First-principles data

Q: What does HSE06 + SOC give for hole-type charge carriers in Tl₂CdSnTe₄ [I-42m, no. 121]?
A: The highest power factor over relaxation time (300 K) is 3.3 ×10¹⁰ W/(m K² s), the highest power factor over relaxation time (600 K) is 8.1 ×10¹⁰ W/(m K² s) and the highest power factor over relaxation time (900 K) is 14 ×10¹⁰ W/(m K² s).

Task: estimate the HSE06 + SOC result for BaCu2P4 [Fddd].
Answer: undoped conductivity over relaxation time (c, 300 K) 13 ×10¹⁸ per Ω m s, undoped conductivity over relaxation time (c, 600 K) 15 ×10¹⁸ per Ω m s and undoped conductivity over relaxation time (c, 900 K) 18 ×10¹⁸ per Ω m s

Q: What does HSE06 with spin-orbit coupling where it matters, at 300 K give for Hg₃V₂O₆ [C2/m, no. 12] (carriers: holes)?
A: The density-of-states mass of the holes in HSE06 is 1.45 mₑ.

Task: estimate the r2SCAN result for a neutral W-site vacancy (VW) in W₂TiMoTe₈ [P-6m2, no. 187] (36-atom supercell, referenced to the pure elements) (remark: doubtful: it includes the strain energy of another functional's geometry).
Answer: defect formation energy 3.1 eV

Task: estimate the HSE06 + SOC result for hole-type charge carriers in SrZrGeO₅ [C2/c, no. 15].
Answer: Seebeck coefficient at 300 K (doping 1e+18 per cm³) 694 μV/K, Seebeck coefficient at 300 K (doping 1e+19 per cm³) 496 μV/K, Seebeck coefficient at 300 K (doping 1e+20 per cm³) 299 μV/K and Seebeck coefficient at 300 K (doping 1e+21 per cm³) 104 μV/K

Task: estimate the PET-MAD-S 1.6 (machine-learned potential) result for the (311) surface plane of polonium [Pm-3m, no. 221] (11.9 Å thin film).
Answer: surface energy 0.3 J/m2

Q: What does r2SCAN+rVV10 give for a neutral Ge-site vacancy (VGe) in germanium diselenide [Ibam, no. 72] (germanium chemical potential at its upper limit)?
A: The change of net moment is 0.0 μB.

Task: estimate the r2SCAN+rVV10 result for GaAs (100) [F-43m] with a Ga₂AsP (001) [P-4m2] [zincblende (100)] overlayer, fit 2 (remark: not checked against measurements).
Answer: valence offset (film less substrate) -0.17 eV and conduction offset (film less substrate) 0.30 eV

Task: estimate the r2SCAN+U+rVV10 result for CsYMnBr6 [P312].
Answer: energy of formation -1.8 eV/atom

Task: estimate the r2SCAN + SOC result for Zn2SnGeP4 [I-4].
Answer: undoped conductivity over relaxation time (a, 900 K) 0.0023 ×10¹⁸ per Ω m s and undoped conductivity over relaxation time (c, 900 K) 0.0022 ×10¹⁸ per Ω m s

Q: What does PBEsol give for KIn₆ [Pm-3m, no. 221]?
A: The energy of formation is 0.2 eV/atom.

Task: estimate the r2SCAN result for the (001) surface plane of IrVO₅ [C2/c, no. 15] (terminated by a half-occupied layer of Ir over O).
Answer: tensile surface stress averaged over directions -0.8 N/m

Q: What does r2SCAN+rVV10 give for MgZnSe₂ [Pmn2₁, no. 31] (remark: without LO-TO splitting)?
A: The top optical phonon is 313 cm-1.

Task: estimate the r2SCAN+U result for hexagonal thulium manganite [P6₃cm, no. 185].
Answer: net moment without 4f moments 1.33 μB per formula unit and magnetisation without 4f moments 0.26 T

Q: What does r2SCAN give for MnAl₂Si [P6₃/mmc, no. 194]?
A: The bulk modulus is 132 GPa.

Task: estimate the r2SCAN result for Gd₃Y₁₃O₂₄ [C2, no. 5].
Answer: electron density of states mass 0.54 m_e, effective density of conduction states at 300 K 9.8e+18 per cm³, distance to the next conduction band of its spin 0.35 eV, distance to the conduction bottom of the other spin 0.01 eV, hole mass 6.8 m_e and hole density of states mass 6.0 m_e

Task: estimate the HSE06 + SOC result for Ge₃Te₂Se [P-3m1, no. 164].
Answer: undoped Seebeck coefficient (a, 600 K) 145 μV/K and undoped Seebeck coefficient (c, 900 K) 115 μV/K

Q: What does r2SCAN+rVV10 with HSE06 band edges give for a Mo₂N (101) [I4₁/amd]/VS₄ (11-1) [C2/c] stack (remark: this method failed a lab check: a barrier's change between two metals on one substrate)?
A: The electron barrier is 1.05 eV and the hole barrier is 0.51 eV.

Q: What does r2SCAN give for thoreaulite (SnTa₂O₆)?
A: The strongest infrared line is 511 cm-1, the strongest infrared line's intensity is 2325 km/mol, the total infrared intensity is 15302 km/mol and the highest polar longitudinal frequency is 922 cm-1.

Q: What does r2SCAN give for Ca₂Ag₂In [Immm, no. 71]?
A: The states at the Fermi level is 0.42 per eV per atom.

Task: estimate the r2SCAN result for ScRuN [Pmma, no. 51] (non-spin-polarized).
Answer: density 6.97 g/cm³, cohesive energy 6.32 eV/atom and states at Fermi level 0.349 per eV per atom

Q: What does r2SCAN give for RhPdCu [P4/nmm, no. 129]?
A: The absorption of a small sphere in water (400 to 700 nm) is 13 μm²/μm³ and the absorption of a small sphere in water (700 to 1350 nm) is 2.6 μm²/μm³.

Task: estimate the r2SCAN+rVV10 result for a BiVO₄ (010) [Pbcn]/CaSnO₃ (0001) [R-3] junction.
Answer: work of separation 0.55 J/m², shortest distance across 2.50 Å and interface dipole 0.70 eV

Task: estimate the r2SCAN+rVV10 result for a BaO (100) [Fm-3m]/CuGaSe₂ (101) [I-42d] junction.
Answer: work of separation 0.56 J/m², shortest distance across 1.85 Å and interface dipole -1.79 eV